crystal  space group  theory  mean interband ε2 from 800 to 2500 nm
rhombohedral Ti4MoC5  R-3m  r2SCAN  37